First-principles data

Ge on Si's site next to vanadium (V, which isn't a vacancy) on Si's site in 4H-SiC (P63mc) was studied in DFT-HSE06, where its complex binding energy (Ge(Si)⁰ + V(Si)⁺¹ → (Ge(Si)–V(Si))⁺¹, isolated defects minus complex) equals 0.02 eV, its complex binding energy (Ge(Si)⁰ + V(Si)⁰ → (Ge(Si)–V(Si))⁰, isolated defects minus complex) equals 0.01 eV and its complex binding energy (Ge(Si)⁰ + V(Si)⁻¹ → (Ge(Si)–V(Si))⁻¹, isolated defects minus complex) equals -0.03 eV. Within DFT-HSE06, a Hf monovacancy complexed with Hf-site Ti in monoclinic hafnia (remark: the host may rearrange around Ti_Hf–v_Hf(-1); Ti_Hf–v_Hf can rearrange into a lower defect; the host may rearrange around v_Hf(-1)) is found to have a complex binding energy (Ti(Hf)⁰ + v(Hf)⁻¹ → (Ti(Hf)–v(Hf))⁻¹, isolated defects minus complex) of 0.49 eV. Zr-site Ga complexed with O-site F in m-zirconium dioxide was studied in PBE0 (remark: the host may rearrange around F_O–Ga_Zr(+2); the host may rearrange around Ga_Zr(+1)), where its complex binding energy (F(O)⁺¹ + Ga(Zr)⁺¹ → (F(O)–Ga(Zr))⁺², isolated defects minus complex) equals 0.06 eV. A silicon–nitrogen divacancy in β-silicon nitride (P63/m, #176) was studied in DFT-HSE06 (remark: v_Si can rearrange into a lower defect), where its complex binding energy (E_F at the VBM, isolated defects minus complex) equals 2.81 eV, its complex binding energy (E_F at midgap, isolated defects minus complex) equals 5.06 eV and its complex binding energy (neutral pair from neutral constituents, isolated defects minus complex) equals 5.40 eV.